1. CCl3F3Si (C2/m): r²SCAN+D3(BJ) (remark: doubtful) m_h* (harmonic average over directions) 2.684 m₀
2. Cl1 H4 K5 (#166): WC (remark: doubtful) m_h* (harmonic average over directions) 2.813 m₀
3. MgLa2HfO6 (R-3), on the lattice of MgLa2GeO6: TM m_h* (harmonic average over directions) 1.046 m₀
4. Ba3 Lu2 Se6 (#139): TASK m_h* (harmonic average over directions) 0.572 m₀